* TaNi2Ga (Fm-3m, #225): HSE12s cell volume 206.6 Å³, number of atoms in the cell 16, volume per atom 12.91 Å³
* NiBe2 (Fddd, #70): r2SCAN volume of the conventional unit cell (Z = 8) 203.8 Å³, volume per atom 8.490 Å³
* KNd3Te8 (P21/c): r2SCAN+rVV10 volume of the unit cell 1592 Å³, number of formula units Z 4
* β-zinc metaphosphate: r2SCAN cell volume (Z = 8) 954.0 Å³, volume per atom 13.25 Å³
* Ag2InSn (P4/mmm, #123): PBEsol conventional cell volume 81.07 Å³, number of atoms in the cell 4
* Ca2HfZrO6 (P21/c, #14): r2SCAN cell volume 256.0 Å³, number of formula units Z 2
* InSiSe3 (P-31m, #162): r2SCAN+rVV10 unit cell volume (Z = 2) 249.9 Å³
* Ti3Pt2Si (P4/mmm, #123): PBEsol unit cell volume 87.81 Å³, number of atoms in the cell 6
* MoCl3 (Pmmn): r2SCAN+rVV10 cell volume (16 atoms) 387.2 Å³, volume per atom 24.20 Å³
* Hf3Au4Sn4 (I-42m, #121): r2SCAN cell volume (Z = 2) 525.8 Å³, volume per atom 23.90 Å³
* Rb (elemental rubidium) (Im-3m, #229): r2SCAN cell volume V 189.2 Å³, number of atoms in the cell 2
* Ir4Pt3 (Imm2, #44): PBEsol cell volume 202.7 Å³, number of atoms in the cell 14, volume per atom 14.48 Å³